Simulation summary

NbW2Si6 (C222)
functional: r²SCAN
second-order elastic constant C44: 159 GPa
second-order elastic constant C55: 164 GPa
second-order elastic constant C66: 171 GPa

NaBeAsO4 (I-4)
functional: r²SCAN
second-order elastic constant C16: -5.9 GPa

C8H8OS2 (P2_1)
functional: r2SCAN+rVV10
second-order elastic constant C44: 8.3 GPa
second-order elastic constant C55: 6.1 GPa
second-order elastic constant C66: 7.2 GPa
second-order elastic constant C15: -1.7 GPa
second-order elastic constant C25: 0.4 GPa
second-order elastic constant C35: -0.4 GPa

SrCoSeO6 (C2)
functional: r2SCAN+U
second-order elastic constant C46: -22.5 GPa

Mg2ZnO3 (P-3m1)
functional: r²SCAN
second-order elastic constant C11: 337 GPa
second-order elastic constant C12: 100 GPa
second-order elastic constant C13: 86.7 GPa
second-order elastic constant C33: 352 GPa
second-order elastic constant C44: 87.4 GPa
second-order elastic constant C14: -26.2 GPa

SrYCuSe3 (Cmcm)
functional: r²SCAN
remark: elastically unstable
second-order elastic constant C11: 119 GPa
second-order elastic constant C12: 34.1 GPa
second-order elastic constant C13: 22.0 GPa
second-order elastic constant C22: 78.5 GPa
second-order elastic constant C23: 30.3 GPa
second-order elastic constant C33: 98.3 GPa

ScHfRh2 (P4/mmm)
functional: r²SCAN
second-order elastic constant C11: 169 GPa
second-order elastic constant C12: 158 GPa
second-order elastic constant C13: 159 GPa
second-order elastic constant C33: 161 GPa
second-order elastic constant C44: 59.3 GPa
second-order elastic constant C66: 58.2 GPa

C24H27NO6 (P1)
functional: r2SCAN+rVV10
second-order elastic constant C45: -1.5 GPa
second-order elastic constant C46: 0.7 GPa
second-order elastic constant C56: -0.8 GPa

Ag4TeSe (Amm2)
functional: r²SCAN
second-order elastic constant C11: 60.3 GPa
second-order elastic constant C12: 54.9 GPa
second-order elastic constant C13: 47.4 GPa
second-order elastic constant C22: 91.8 GPa
second-order elastic constant C23: 53.2 GPa
second-order elastic constant C33: 53.2 GPa

MnInF5 (C2/c)
functional: r2SCAN+U
remark: elastically unstable
second-order elastic constant C11: 133 GPa
second-order elastic constant C12: 13.0 GPa
second-order elastic constant C13: 52.4 GPa
second-order elastic constant C22: 126 GPa
second-order elastic constant C23: 45.9 GPa
second-order elastic constant C33: 105 GPa

AgAl(SO4)2 (C2/m)
functional: r²SCAN
second-order elastic constant C46: 21.6 GPa

LaPtAg (Pnma)
functional: r²SCAN
second-order elastic constant C11: 131 GPa
second-order elastic constant C12: 80.9 GPa
second-order elastic constant C13: 60.7 GPa
second-order elastic constant C22: 127 GPa
second-order elastic constant C23: 80.9 GPa
second-order elastic constant C33: 137 GPa